{"formula": "Li4Zn5Si3", "sg": "P3m1", "xc": "r2SCAN+rVV10, from the optical spectrum", "plasma energy of the free electrons [eV]": 4.06}
{"formula": "LaBi2O3Cl3", "sg": "P21/m", "xc": "r2SCAN+D4", "volume [Å³ per atom]": 19.0}